Compound; Space group; Case; Theory; Electron-phonon coupling λ
TiNb2; P-3m1; spin-orbit: if heavy; linear response in r2SCAN; 1.45
cubic Ag₃Pt; Pm-3m, #221; -; linear response in r2SCAN; 0.12
monoclinic Zr₄HfO; C2/c, #15; -; linear response in r2SCAN; 0.44